Computed values

Calculations on high-pressure δ-divanadium pentoxide with GGA-PBEsol yield a unit-cell volume (Z = 4) of 283.4 Å³. Calculations on CoLiN (Pmma, #51) with r²SCAN yield a unit cell volume of 64.08 Å³ and a number of atoms in the cell of 6. With r²SCAN, we obtain for Cu₅Ir (R32, #155) a unit cell volume (hexagonal axes) of 217.4 Å³, a number of formula units Z of 3 and a volume per atom of 12.08 Å³. With GGA-PBE, we obtain for Bi₂HgK₄ (R3̄m, #166) a unit cell volume (hexagonal axes) of 1014 Å³ and a number of formula units Z of 3. With r²SCAN, we obtain for Ni3CuZn4 (P4/mmm) a unit cell volume (8 atoms) of 94.16 Å³. With GGA-PBEsol, we obtain for Hf₂IrPd (C2/m, #12) a volume of the unit cell of 286.3 Å³ and a number of formula units Z of 4. Calculations on TiHfCN (P4/mmm) with AM05 yield a cell volume V (4 atoms) of 42.83 Å³. Calculations on AlN₄Sc₂Y (I4/mmm, #139) with PET-OMat-S (machine-learned potential) yield a conventional cell volume of 188.3 Å³ and a number of atoms in the cell of 16. Calculations on V4GaC2P (P-6m2) with optB88-vdW yield a volume of the unit cell of 92.70 Å³ and a number of atoms in the cell of 8. Calculations on AuBr₂Cs₃ (I4/mmm, #139) with MACE-MPA-0 (machine-learned potential) yield a volume of the conventional unit cell of 589.7 Å³ and a number of formula units Z of 2. Calculations on rock-salt indium mononitride with DFT-LDA yield a unit-cell volume (8 atoms) of 99.20 Å³ and a volume per atom of 12.40 Å³. With HSE12s, we obtain for Nb₂Pd (Fmmm, #69) a unit-cell volume of 198.8 Å³, a number of atoms in the cell of 12 and a volume per atom of 16.57 Å³.